Calculated properties

fibrous red phosphorus (P), substitutional sulfur (S(P)), 2i site at (0.29, 0.37, 0.33) by r2SCAN+rVV10 with HSE06 band edges → transition level above valence band (+1/0) 0.78 eV, transition level below conduction band (+1/0) 1.56 eV, transition level above valence band (0/-1) 1.74 eV, transition level below conduction band (0/-1) 0.61 eV
tetragonal B₂CS in I4̄2d, carbon-site aluminum (Al(C)) by r2SCAN with HSE06 band edges → transition level above valence band (+2/+1) 0.18 eV, transition level below conduction band (+2/+1) 2.04 eV, transition level above valence band (+1/0) 0.77 eV, transition level below conduction band (+1/0) 1.45 eV, transition level above valence band (0/-1) 1.39 eV, transition level below conduction band (0/-1) 0.83 eV
monoclinic Sr₅Ge₂N₆ in C2/c, strontium monovacancy (V(Sr)), Wyckoff site 8f, x = 0.16, y = 0.41, z = 0.72 by r2SCAN with HSE06 band edges (remark: further charges may be stable) → transition level above valence band (-1/-2) 0.79 eV, transition level below conduction band (-1/-2) 1.71 eV
2H-MoTe₂ in P6₃/mmc, molybdenum monovacancy (V(Mo)) by r2SCAN+rVV10 with HSE06 band edges → transition level above valence band (+1/0) 0.27 eV, transition level below conduction band (+1/0) 0.92 eV, transition level above valence band (0/-1) 0.71 eV, transition level below conduction band (0/-1) 0.47 eV, transition level above valence band (-1/-2) 0.92 eV, transition level below conduction band (-1/-2) 0.27 eV
Cu2CdGeTeSe3 in Cm, Cu vacancy by r2SCAN+rVV10 with HSE06 band edges → transition level above valence band (0/-1) 0.04 eV, transition level below conduction band (0/-1) 0.76 eV
zircon-type HfSiO₄, silicon-site tungsten (W(Si)) by DD-RSH-CAM → transition level above valence band (-3/-4) 7.29 eV, transition level below conduction band (-3/-4) 1.63 eV
δ-GeS₂, hydrogen in an interstitial position (Hᵢ) by HSE → transition level above valence band (+1/-1) 2.33 eV, transition level below conduction band (+1/-1) 1.02 eV
tetragonal Ag₂AlBSe₄ in I4̄, selenium monovacancy (V(Se)) by r2SCAN with HSE06 band edges → transition level above valence band (+2/0) 0.67 eV, transition level below conduction band (+2/0) 1.69 eV, transition level above valence band (0/-1) 1.70 eV, transition level below conduction band (0/-1) 0.66 eV, transition level above valence band (-1/-2) 2.27 eV, transition level below conduction band (-1/-2) 0.09 eV